Computed values

| Crystal | Symmetry | System | Theory | Remark | γ [mJ/(mol K²)] | observed |
|---|---|---|---|---|---|---|
| trigonal CoAl5 | P-3m1, trigonal | - | PBEsol+DMFT | - | 11.040 | - |
| rhombohedral Mg2Co3Ga | R-3m, rhombohedral | +2% biaxial strain in the (0001) plane, other dimensions held | PBEsol+DMFT | - | 103.26 | - |
| monoclinic NiGeP3(010) surface | Cc, monoclinic | 10.6 Å film | PBEsol+DMFT | - | 3.320 | - |
| TiPtSe3Te | P3m1 | - | PBEsol+DMFT | - | 7.476 | - |
| tetragonal Ti2MoNi | P4/mmm, tetragonal | - | PBEsol+DMFT | - | 10.332 | - |
| orthorhombic zirconium nickel stannide (ZrNiSn) | Cmcm, orthorhombic | - | PBEsol+DMFT | - | 5.868 | - |
| L12 TiPd3 | Pm-3m | - | PBEsol+DMFT | - | 3.964 | - |
| PtNb2S4Se2 | C2/m | - | PBEsol+DMFT | - | 3.465 | - |
| monoclinic Ti3Se4 | C2/m, monoclinic | - | PBEsol+DMFT | - | 23.758 | - |
| tetragonal TaTiSi2As2 | P4mm, tetragonal | - | PBEsol+DMFT | - | 4.314 | - |
| orthorhombic iron diphosphide (FeP2) | Immm, orthorhombic | - | PBEsol+DMFT | - | 2.379 | - |
| ZrCoNiSi2 | I-4m2 | +2% uniaxial strain along [001], other dimensions held | PBEsol+DMFT | - | 18.250 | - |
| Mn2MoN | R3m | +1% biaxial strain in the (11-20) plane | PBEsol+DMFT | - | 25.980 | - |
| monoclinic NbFeS5 | P21/m, monoclinic | freestanding sheet, 2 layers | PBEsol+DMFT | - | 23.842 | - |
| monoclinic VSnSSe3 | Cm, monoclinic | - | PBEsol+DMFT | - | 46.620 | - |
| trigonal ordered Hf0.5Zr0.5Ni2 | P-3m1, trigonal | - | PBEsol+DMFT | - | 7.113 | - |
| Ru2NiGa3 | P4/mmm | - | PBEsol+DMFT | - | 7.878 | - |
| monoclinic AlVSe4 | P2/m, monoclinic | - | PBEsol+DMFT | - | 10.248 | - |
| tetragonal Pt2Co | I4/mmm, tetragonal | - | PBEsol+DMFT | - | 45.90 | - |
| trigonal vanadium(IV) selenide (VSe2) | P-3m1, trigonal | - | PBEsol+DMFT | not the ground state | 9.456 | - |
| tetragonal RbCo2Se2(101) surface | I4/mmm, tetragonal | 7.4 Å film | PBEsol+DMFT | - | 16.310 | - |
| monoclinic Ti2NiAs(001) surface | P21/m, monoclinic | 13.1 Å film | PBEsol+DMFT | - | 12.752 | - |
| Ba2NiI | P21/m | - | PBEsol+DMFT | - | 6.544 | - |
| L10 NiPt | - | - | PBEsol+DMFT | - | 13.350 | Pt0.5Ni0.5 (alloy, disordered fcc, Fm-3m): Sommerfeld coefficient 12.81 mJ/(mol K²) (polycrystal, disordered, low-temperature specific heat) |
| V9Ir | C2/m | - | PBEsol+DMFT | - | 35.77 | - |
| L10 NbIr | - | - | PBEsol+DMFT | - | 3.972 | - |
| CoSe2 | Fd-3m | (001) surface, 7.2 Å film | PBEsol+DMFT | - | 8.040 | - |
| rhombohedral Co4Ga3Pb | R-3m, rhombohedral | - | PBEsol+DMFT | - | 17.912 | - |
| RuIr3Co | - | (001)-cut slab, about 10 Å thick (on the ordered crystal's own axes), with Ni for the outermost Ir | PBEsol+DMFT | - | 29.170 | - |
| monoclinic NiFe2Se4 | C2/m, monoclinic | -2.25% biaxial strain in the (001) plane | PBEsol+DMFT | - | 96.46 | - |
| cubic Ti2WCu | Fm-3m, cubic | - | PBEsol+DMFT | - | 7.848 | - |
| Fe3Si2 | R-3m | -1.5% biaxial strain in the (0001) plane | PBEsol+DMFT | - | 53.35 | - |